First-principles data

compound	space group	theory	result
Rb3Mg2ZnAs3	Cmcm	HSE06+D3	conventional cell volume (36 atoms) 1040 Å³
NaBiTe2	Fd-3m	r2SCAN+rVV10	cell volume V (Z = 16) 2056 Å³
Hf2NbIn	P4/mmm	r2SCAN+rVV10	unit-cell volume (4 atoms) 82.52 Å³; volume per atom 20.63 Å³
WMn2P12	C2/c	r2SCAN	conventional cell volume 867.0 Å³; number of formula units Z 4
SrGaAs	P3m1	optB86b-vdW	volume of the unit cell (Z = 1) 77.69 Å³
TiTa2Co9	P4/mmm	PBEsol	volume of the conventional unit cell 136.1 Å³; number of formula units Z 1
CaEuU2O8	R-3m	r2SCAN	unit cell volume (hexagonal axes) 467.6 Å³; number of atoms in the cell 36
ilmenite-type CaSnO3	-	PBEsol	cell volume (hexagonal axes, 30 atoms) 413.8 Å³